First-principles data

According to HSE06 + SOC, valence-band holes in AgV₃O₈ (space group #11) (remark: The holes are so heavy that they may hop rather than move in bands, which the calculation assumes) has a Seebeck coefficient at 600 K (doping 1e+18 per cm³) of 804 μV/K, a Seebeck coefficient at 600 K (doping 1e+19 per cm³) of 606 μV/K, a Seebeck coefficient at 600 K (doping 1e+20 per cm³) of 407 μV/K and a Seebeck coefficient at 600 K (doping 1e+21 per cm³) of 206 μV/K.